First-principles data

triclinic C36H36N2Si2 (P-1); r2SCAN+rVV10; single-crystal elastic constant C44: 8.6 GPa; single-crystal elastic constant C55: 4.4 GPa; single-crystal elastic constant C66: 6.1 GPa; single-crystal elastic constant C14: -0.1 GPa; single-crystal elastic constant C15: 1.2 GPa; single-crystal elastic constant C16: -1.1 GPa